First-principles data

formula; symmetry; system; functional; remark; result
BaZrO3; R-3c, No. 167; Nb_Zr; r2SCAN with HSE06 band edges; further charges may be stable; "number of unpaired electrons per defect of charge +1 0.00; number of unpaired electrons per defect of charge 0 1"
Sr2NdTaO6; P21/c; -; DFT (r2SCAN); -; "Vzz at the Sr nucleus -5.20 ×10²¹ V/m²; EFG asymmetry parameter η at the Sr site 0.18; modulus of the strontium nuclear quadrupole coupling e²Qq/h 38.4 MHz; highest Sr NQR frequency 6.38 MHz; Vzz at the Ta nucleus 4.87 ×10²¹ V/m²; EFG asymmetry parameter η at the Ta site 0.77"
Na4CdU3N8; R-3m; Ni on U's site; r2SCAN with HSE06 band edges; -; "ε(3+/1+) − Ev 0.36 eV; Ec − ε(3+/1+) 1.91 eV"
Mo4Co3Ni3; P3m1; -; DFT (r2SCAN); -; "unit cell dimension a 2.656 angstrom; c-axis lattice parameter 21.23 angstrom; calculated density 9.430 g/cc; avg. NN distance rNN 2.526 angstrom"
SrRh2Ga9; P6/mmm, No. 191; -; DFT (r2SCAN); -; "width of the photon-energy range with hyperbolic dispersion 0.00 eV; mean ε2 over 800–2500 nm (interband only, no Drude term) 25"
VPdPtAu; P4mm; -; DFT (r2SCAN); -; "modulus of the palladium nuclear quadrupole coupling e²Qq/h 39.5 MHz; highest Pd NQR frequency 11.4 MHz"
NaCl-type YSe; -; -; SCAN; -; "N(E) within ~0.2 eV of EF 0.490 states/eV per atom; Fermi velocity averaged over the Fermi surface 8.563 10⁵ m/s"
full-Heusler Rh2MnGe(331); -; -; DFT (r2SCAN); -; surface formation energy 1.7 J/m2
RbAuSnTe3; Ibam, No. 72; -; hybrid DFT (HSE06); -; calculated E_gap 1.4 eV
MoMnNi2P4; Pmm2; -; DFT (r2SCAN); -; largest sphere-integrated spin magnetic moment 2.34 μB
Li2AgHgF6; P1, No. 1; -; hybrid DFT (HSE06); -; magnitude of the largest Ag magnetic moment within atomic spheres 0.62 μB
Rb2K2ZrPo4; P4/nmm, No. 129; -; DFT (r2SCAN); -; E_form -0.9 eV per atom